Computed values

- Sr2LaSb2 (P-3m1): r2SCAN+rVV10 unscreened plasma energy of free electrons 1.85 eV, least unscreened plasma energy over polarisations 1.70 eV, lowest plasmon 12.14 eV, sunlight absorbed by an opaque piece 68 %, daylight through a 10 nm film 37 %, width of hyperbolic range 0.00 eV
- amorphous Ta72Zr28 oxide: r2SCAN+rVV10 (remark: a learned potential made the glass; this method failed its lab check; its conductivities tend to be low) Allen-Feldman thermal conductivity at 300 K 0.754 W/(m K), thermal diffusivity at 300 K 0.329 mm²/s
- Pd₂Ti₃ (I4/mmm): DFT-HSE06 (remark: doubtful: it includes the strain energy of another functional's geometry) formation energy -0.47 eV/atom
- BaP₃ (C2/m): r2SCAN+rVV10 vibrational free energy (50 K) 41 meV/atom, vibrational free energy (100 K) 38 meV/atom, vibrational free energy (200 K) 21 meV/atom, vibrational free energy (298 K) -6 meV/atom, vibrational free energy (600 K) -127 meV/atom, vibrational free energy (1000 K) -347 meV/atom
- Ba4Mn3TiO12 (R-3m), at 600 K: r2SCAN+U frequency below which heat is carried (50%) 62 cm-1, frequency below which heat is carried (90%) 289 cm-1
- AmCrSrBaO₆ (C2/c): r2SCAN+U volume 13.7 Å³/atom
- AuCs₅O₂Te (P4/mmm), under uniaxial strain of +0.75% in the [001] direction: DFT-HSE06 reflectance at 589 nm 10.60 %, refractive index at 589 nm 1.966, extinction coefficient at 589 nm 0.000, refractive index at 193 nm 1.472, extinction coefficient at 193 nm 0.562
- CsHBrCl (Ima2): r2SCAN with spin–orbit coupling valence spin splitting 2 meV, valence spin splitting coefficient α 0.06 eV Å, conduction spin splitting 0.00 meV
- ZnRh₂La₂ (Immm): DFT-r2SCAN field gradient Vzz (La) 5.51 ×10²¹ V/m², field gradient's asymmetry (La) 0.56, quadrupole coupling size (La) 27.4 MHz, highest NQR line (La) 5.68 MHz, field gradient Vzz (Rh) 14.1 ×10²¹ V/m², field gradient's asymmetry (Rh) 0.47
- PdRhCoTa (Pmmm): DFT-r2SCAN states at the Fermi level 0.36 per eV per atom
- C₂HgN₂ (I-42d): DSH calculated smallest direct gap 8.717 eV
- TlInF4 (C2/c): r2SCAN shifted to the HSE06 gap onset of direct absorption at 1 per μm 5.22 eV, calculated onset above band gap 1.22 eV, onset of direct absorption at 10 per μm 5.58 eV, direct absorption at 589 nm 0.00 per μm, efficiency of an ideal solar cell 0.5 μm thick by direct absorption 0.0 %
- FeTe₂ (Pa-3), neutral Te vacancy, Te-rich: DFT-r2SCAN unrelaxed formation energy 1.81 eV, change of net moment 0.4 μB
- NiCoSi₂ (Pmc2₁): r2SCAN+SOC calculated band gap 0.00 eV
- NH₄CuSO₃ (R-3): r2SCAN+U formation energy -0.85 eV/atom
- C15 ZrCo2 (Fd-3m): DFT-r2SCAN largest atomic moment 1.39 μB, magnetisation 0.56 T, size of the spin polarisation at Fermi level 33 %, lead of parallel spins over the best other order 47 meV per magnetic atom
- Cs₂PF₆ (Fm-3m): SevenNet-0 (machine-learned potential) lowest optical phonon at the zone centre (negative if imaginary) -33.59 cm⁻¹
- amorphous Hf₁₆.₆₇Si₁₆.₆₇O₆₆.₆₇ (at.%), holes trapped by the film itself: DFT-HSE06 (remark: this method missed its lab check; a learned potential made the glass) standard deviation over sites of the vertical level above valence band (charge +2 to +1) 0.22 eV, standard deviation over sites of the vertical level above valence band (charge +1 to 0) 0.33 eV
- Pd₃W/a-HfSiO₄: r2SCAN with HSE06 band edges (remark: a learned potential made the glass; doubtful) hole barrier 4.17 eV
- SnHf₂SSe₅ (Cm), ultrathin sheet, thickness 1 layer: HSE06+BSE binding energy of the lowest direct exciton 0.436 eV, energy of the lowest bright exciton 1.040 eV
- film of hexagonal LiPd(0001) on rhombohedral Sb₂TeSe₂(0001): r2SCAN+rVV10 shortest distance across 2.69 Å
- SnCrInCl₆ (P312): r2SCAN+U+rVV10 band centre from the valence band top (filled shells, Sn 5s) -4.85 eV, electrons per atom (filled shells, Sn 5p) 1.3, electrons per atom (filled shells, Cl 3p) 5.4, band centre from the valence band top (filled shells, Cl 3p) -3.19 eV
- EuPaP2 (R-3m): DFT-r2SCAN electrons per atom (filled shells, P 3p) 3.5, band centre from the Fermi level (filled shells, P 3p) -2.81 eV
- rock-salt MgSe, under uniaxial strain of +1.2% in the [001] direction: DFT-r2SCAN volume 20.5 Å³/atom